With HSE, we obtain for Ge 3d5/2 core-level photoemission in ordered Sn0.75Ge0.25O2 in Immm a binding energy from the valence band top of 28.58 eV.

Calculations on Sn 3d5/2 core-level photoemission in α-WSnO4 with HSE yield a binding energy from the valence band top of 482.19 eV.

With HSE, we obtain for O 1s core-level photoemission in brannerite-type V2MgO6 a binding energy from the valence band top of 526.45 eV.

With HSE, we obtain for Cd 3d5/2 core-level photoemission in ordered Hg0.125Cd0.875Te in F-43m a binding energy from the valence band top of 402.16 eV.

Calculations on the As 3d core level of zinc-blende InAs in F-43m (reference: arsenic, in space group 166) with r²SCAN yield a binding energy from the valence band top of 40.14 eV, a binding energy shift of -1.56 eV, an initial state part of the shift of -1.70 eV and a screening part of the shift of 0.14 eV.

Calculations on Cu 2p3/2 core-level photoemission in güggenite (MgCu2O3) with HSE yield a binding energy from the valence band top of 929.19 eV.

With HSE, we obtain for O 1s core-level photoemission in corundum-type In2O3 in R-3c a binding energy from the valence band top of 526.27 eV.

With r²SCAN, we obtain for the P 2p core level of Sr3P6O6N8 in P-3 (reference: CoP, in space group 62) a binding energy from the valence band top of 131.53 eV, a binding energy shift of 2.03 eV, an initial state part of the shift of -0.19 eV and a screening part of the shift of 2.23 eV.

Calculations on O 1s core-level photoemission in pyrochlore Y2Ge2O7 in Fd-3m with HSE yield a binding energy from the valence band top of 526.73 eV.

Calculations on In 3d core-level photoemission in ordered In0.875Ga0.125P in F-43m (reference: indium, in space group 139) with r²SCAN yield a binding energy from the valence band top of 443.81 eV, a binding energy shift of -0.09 eV, an initial state part of the shift of -0.72 eV and a screening part of the shift of 0.62 eV.

With r²SCAN, we obtain for the Ba 3d core level of Ba4ZrTi3O12 in I4mm (reference: barium, in space group 229) a binding energy from the valence band top of 777.55 eV, a binding energy shift of -2.95 eV, an initial state part of the shift of -4.70 eV and a screening part of the shift of 1.75 eV.

Calculations on O 1s core-level photoemission in t-HfO2 with HSE yield a binding energy from the valence band top of 526.39 eV.